Computed values

Calculations on NiCuIn<sub>4</sub> (space group I422) with DFT-PBEsol yield a B<sub>0</sub> of 87 GPa.
With DFT-r2SCAN, we obtain for PrAlO3 (space group R-3c) (at 300 K) a median heat-carrier MFP of 4.4 nm, a v<sub>median</sub> of heat-carrying phonons of 3.5 km s⁻¹ and a median lifetime of heat-carrying phonons of 2.1 ps.
With DFT-r2SCAN, we obtain for Ag<sub>2</sub>BiO<sub>3</sub> (space group Pnn2) a B<sub>0</sub> of 108 GPa.
With DFT-r2SCAN, we obtain for Y<sub>2</sub>CoZnC (space group P4/mmm) an electronic density of states at the Fermi level N(E<sub>F</sub>) of 0.51 per eV per atom.
Calculations on SrIr2Si2 (space group P4/nmm) with DFT-r2SCAN yield a CIE L* of 76, an a* value of 6, a b* (CIELAB color) of 4 and a CIE 1976 a,b chroma of 7.
Calculations on NiBiTe (space group Pmn2<sub>1</sub>) with DFT-r2SCAN yield a cell volume per atom of 23.3 Å^3/atom.
With r²SCAN+rVV10, we obtain for La<sub>3</sub>SeS<sub>2</sub> (space group P-3m1) a bare intraband plasma frequency ħω_p of 4.84 eV, a lowest volume plasmon energy E<sub>p</sub> of 11.67 eV, a localised surface plasmon Q factor (−ε<sub>1</sub>/ε<sub>2</sub>) for 633 nm light of 1.3, a total solar absorptance of an opaque surface of 39 %, a VLT (10 nm film) of 77 % and a width of the hyperbolic region of 0.00 eV.
With DFT-r2SCAN, we obtain for Mg<sub>2</sub>Pd<sub>4</sub>SnSb (space group R-3m) a ΔH<sub>f</sub> of -0.63 eV/atom.
Calculations on CaYSc<sub>2</sub>S<sub>4</sub> (space group P2/m) with DFT-r2SCAN yield a partial DOS of Ca 3d states at E<sub>F</sub> per eV and Ca atom of 0.26, a partial DOS of Y 4d states at E<sub>F</sub> per eV and Y atom of 0.67, a partial DOS of Sc 3d states at E<sub>F</sub> per eV and Sc atom of 1.14 and a partial DOS of S 3p states at E<sub>F</sub> per eV and S atom of 0.062.
Calculations on electrons in PbSe2 (space group Pa-3) with r²SCAN+SOC (remark: The undoped crystal's own electrons and holes change the coefficient by 10 μV/K or more up to 10¹⁹ per cm³ at 600 K and up to 10²⁰ at 900 K, and the second set's often at heavier doping and lower temperature too. Those values, of which some even have their sign reversed, hang on the gap, and on giving electrons and holes the same relaxation time. r2SCAN usually makes a gap too narrow. HSE06 gives these bands a gap of 0.32 eV) yield a Seebeck coefficient at 900 K and a carrier concentration of 1e+18 cm⁻³ of 119 uV/K, a Seebeck coefficient at 900 K and a carrier concentration of 1e+19 cm⁻³ of 68 uV/K, a Seebeck coefficient at 900 K and a carrier concentration of 1e+20 cm⁻³ of -231 uV/K and a Seebeck coefficient at 900 K and a carrier concentration of 1e+21 cm⁻³ of -161 uV/K.
Calculations on P4/nmm ZrSiS(001) on I4/mcm Co2B(211) with r²SCAN+rVV10 yield a work of interfacial separation of 1.55 J m-2, a closest atomic contact across the interface of 2.12 Å and a Φ(ZrSiS) − Φ(Co<sub>2</sub>B) of -0.145 eV.
Calculations on Pb<sub>4</sub>CdS<sub>3</sub>Se<sub>2</sub> (space group I4/mmm) with MACE-MPA-0 (machine-learned potential) yield a frequency of the lowest Γ-point optical mode (negative values denote imaginary frequencies) of -84.45 1/cm.
With DFT-r2SCAN, we obtain for Y<sub>2</sub>ZrCu (space group P4/mmm) a 4d-projected electron count per Y site in the occupied bands of 2.2, a centroid of the occupied Y 4d PDOS (E<sub>F</sub> = 0) of -1.42 eV, a 4d-projected electron count per Zr site in the occupied bands of 3.1, a centroid of the occupied Zr 4d PDOS (E<sub>F</sub> = 0) of -0.85 eV, a 3d-projected electron count per Cu site in the occupied bands of 9.7 and a centroid of the occupied Cu 3d PDOS (E<sub>F</sub> = 0) of -3.07 eV.
With DFT-r2SCAN, we obtain for La<sub>3</sub>Al<sub>4</sub>Si<sub>4</sub> (space group Immm) a D<sub>calc</sub> of 4.50 g/cm3.
With DFT-PBEsol, we obtain for Fr<sub>2</sub>LaInI<sub>6</sub> (space group Fm-3m) an average electronic part of the relative permittivity of 4.261, a long-wavelength refractive index n<sub>∞</sub> averaged over polarisation directions of 2.064 and an extraordinary minus ordinary refractive index of 0.000.
With r²SCAN+rVV10 shifted to the HSE06 gap, we obtain for KAs<sub>2</sub> (space group C2/m) a RI (589 nm, ⊥ bc plane) of 2.77, a n<sub>b</sub>(589 nm) of 3.68 and a refractive index n in the crystallographic c direction at λ = 589 nm of 3.73.
Calculations on CPdRuSc2 (space group P4/mmm, No. 123) with DFT-r2SCAN yield an unscreened plasma frequency of 5.47 eV, a root mean square (RMS) electron velocity on the Fermi surface of 6.20 ×10⁵ m/s, a ρ<sub>0</sub> × λ of 10.6 ×10⁻¹⁶ Ω m², a minimum unscreened plasma frequency of 4.54 eV, a maximum plasma energy ħω_p of 6.96 eV and a figure of merit ρλ along the optimal transport axis of 6.24 ×10⁻¹⁶ Ω m².
Calculations on Mg<sub>7</sub>Ga<sub>5</sub> (space group C2/m) with DFT-r2SCAN yield an average QTAIM charge of Mg of 1.18 e and an average QTAIM charge of Ga of -1.65 e.
With DFT-r2SCAN, we obtain for a (101) slab of LaNiRuSi<sub>2</sub> (space group I-4m2) (terminated by La over Ru) a vacuum work function of 2.12 eV.
With DFT-r2SCAN, we obtain for HgCrO4 (space group Cmcm) (at 300 K) a phonon thermal conductivity of 1.5 W/m-K, a κ<sub>L</sub> (isotopically pure) of 1.5 W/m-K, a κ<sub>ph</sub> with boundary scattering for 100 nm grains of 1.4 W/m-K, a thermal diffusivity due to phonons of 0.70 mm²/s, an isochoric volumetric heat capacity of 2.10 MJ/(m³ K) and a heat-capacity-weighted anharmonic linewidth-to-frequency ratio in percent of 7.7.
With r²SCAN+U, we obtain for KCrF<sub>6</sub> (space group R-3) a valence band effective density of states N<sub>v</sub> at 300 K of 9e+20 cm⁻³, a valence-band separation E<sub>v1</sub> − E<sub>v2</sub> within the VBM spin channel of 1.28 eV and a splitting between the highest spin-up and highest spin-down valence states of 1.36 eV.
With DFT-r2SCAN, we obtain for Se substituting for Cl in GdWO4Cl (space group C2/m) (1 in 4) a net spin magnetic moment per cell of 29 μ_B and a largest atomic spin magnetic moment of 6.766 μ_B.
Calculations on Au5InTe (space group P4/mmm) with DFT-r2SCAN yield a 5d-projected electron count per Au site in the occupied bands of 9.7, a centroid of the occupied Au 5d PDOS (E<sub>F</sub> = 0) of -4.53 eV, a 5s-projected electron count per In site in the occupied bands of 1.3, a centroid of the occupied In 5s PDOS (E<sub>F</sub> = 0) of -6.35 eV, a 5p-projected electron count per In site in the occupied bands of 2.4 and a centroid of the occupied In 5p PDOS (E<sub>F</sub> = 0) of -4.43 eV.
Calculations on the 119Sn nuclear gamma resonance (NGR) spectrum of Sr<sub>3</sub>Ir<sub>2</sub>Sn<sub>4</sub> (space group C2/m) with DFT-r2SCAN yield an average isomer shift relative to CaSnO<sub>3</sub> or SnO<sub>2</sub> of 1.94 mm/s.